{"formula": "trigonal BaLaIn₂Sn₂", "sg": "P3̄m1", "xc": "r2SCAN", "bare conduction-electron plasma energy Ep [eV]": 3.27, "unscreened plasma energy (minimum over polarisation directions) [eV]": 3.18, "lowest-energy plasmon [eV]": 11.01, "opaque-surface solar absorptance α_sol [%]": 53, "T_lum (film thickness 10 nm) [%]": 24, "hyperbolic spectral bandwidth Δ(ħω) [eV]": 0.03}
{"formula": "Sr3Mg3In8", "sg": "Immm", "xc": "r2SCAN", "bare conduction-electron plasma energy Ep [eV]": 3.64, "unscreened plasma energy (minimum over polarisation directions) [eV]": 2.91, "lowest-energy plasmon [eV]": 11.09, "plasmonic figure of merit −ε′/ε″ at 633 nm": 0.15, "opaque-surface solar absorptance α_sol [%]": 36, "T_lum (film thickness 10 nm) [%]": 16}
{"formula": "tetragonal V₃W₂Ru", "sg": "P4/mmm", "xc": "r2SCAN", "bare conduction-electron plasma energy Ep [eV]": 6.02, "unscreened plasma energy (minimum over polarisation directions) [eV]": 5.73, "lowest-energy plasmon [eV]": 12.08, "opaque-surface solar absorptance α_sol [%]": 36, "T_lum (film thickness 10 nm) [%]": 13, "hyperbolic spectral bandwidth Δ(ħω) [eV]": 0.00}
{"formula": "tetragonal ScRh₅Zn₄", "sg": "P4/mmm", "xc": "r2SCAN", "bare conduction-electron plasma energy Ep [eV]": 5.74, "unscreened plasma energy (minimum over polarisation directions) [eV]": 5.03, "lowest-energy plasmon [eV]": 12.67, "plasmonic figure of merit −ε′/ε″ at 633 nm": 0.12, "opaque-surface solar absorptance α_sol [%]": 39, "T_lum (film thickness 10 nm) [%]": 30}
{"formula": "rhombohedral Ti₂Zn₂C", "sg": "R3̄m", "xc": "r2SCAN", "bare conduction-electron plasma energy Ep [eV]": 3.31, "unscreened plasma energy (minimum over polarisation directions) [eV]": 2.52, "lowest-energy plasmon [eV]": 13.44, "plasmonic figure of merit −ε′/ε″ at 633 nm": 0.33, "opaque-surface solar absorptance α_sol [%]": 36, "T_lum (film thickness 10 nm) [%]": 19}
{"formula": "tetragonal FeNi₂Cu", "sg": "I4/mmm", "xc": "r2SCAN", "bare conduction-electron plasma energy Ep [eV]": 6.44, "unscreened plasma energy (minimum over polarisation directions) [eV]": 6.07, "lowest-energy plasmon [eV]": 6.44, "plasmonic figure of merit −ε′/ε″ at 633 nm": 0.25, "opaque-surface solar absorptance α_sol [%]": 33, "T_lum (film thickness 10 nm) [%]": 15}
{"formula": "tetragonal RhAg₄Zn₅", "sg": "P4/mmm", "xc": "r2SCAN", "bare conduction-electron plasma energy Ep [eV]": 7.30, "unscreened plasma energy (minimum over polarisation directions) [eV]": 6.82, "lowest-energy plasmon [eV]": 10.67, "plasmonic figure of merit −ε′/ε″ at 633 nm": 1.8, "opaque-surface solar absorptance α_sol [%]": 22, "T_lum (film thickness 10 nm) [%]": 39}
{"formula": "tetragonal Zr₁₂PdZn₃", "sg": "P4/mmm", "xc": "r2SCAN", "bare conduction-electron plasma energy Ep [eV]": 2.87, "unscreened plasma energy (minimum over polarisation directions) [eV]": 2.38, "lowest-energy plasmon [eV]": 14.48, "plasmonic figure of merit −ε′/ε″ at 633 nm": 0.43, "opaque-surface solar absorptance α_sol [%]": 35, "T_lum (film thickness 10 nm) [%]": 22}
{"formula": "monoclinic Y₄Pd₂Zn₅", "sg": "P2/m", "xc": "r2SCAN", "bare conduction-electron plasma energy Ep [eV]": 3.74, "unscreened plasma energy (minimum over polarisation directions) [eV]": 3.19, "lowest-energy plasmon [eV]": 12.58, "plasmonic figure of merit −ε′/ε″ at 633 nm": 0.61, "opaque-surface solar absorptance α_sol [%]": 34, "T_lum (film thickness 10 nm) [%]": 34}
{"formula": "CaYAg6", "sg": "Pm-3", "xc": "r2SCAN", "bare conduction-electron plasma energy Ep [eV]": 4.02, "lowest-energy plasmon [eV]": 0.96, "optical transparency window width ΔE above the plasmon [eV]": 0.00, "plasmonic figure of merit −ε′/ε″ at 633 nm": 0.17, "opaque-surface solar absorptance α_sol [%]": 43, "T_lum (film thickness 10 nm) [%]": 22}
{"formula": "Ti4Ta2Si3C3", "sg": "C2/c", "xc": "r2SCAN", "bare conduction-electron plasma energy Ep [eV]": 4.96, "unscreened plasma energy (minimum over polarisation directions) [eV]": 4.01, "lowest-energy plasmon [eV]": 20.92, "opaque-surface solar absorptance α_sol [%]": 45, "T_lum (film thickness 10 nm) [%]": 28, "hyperbolic spectral bandwidth Δ(ħω) [eV]": 0.00}
{"formula": "trigonal Mg₃RhPt₂", "sg": "P3̄m1", "xc": "r2SCAN", "bare conduction-electron plasma energy Ep [eV]": 5.60, "unscreened plasma energy (minimum over polarisation directions) [eV]": 5.49, "lowest-energy plasmon [eV]": 15.74, "plasmonic figure of merit −ε′/ε″ at 633 nm": 0.62, "opaque-surface solar absorptance α_sol [%]": 33, "T_lum (film thickness 10 nm) [%]": 27}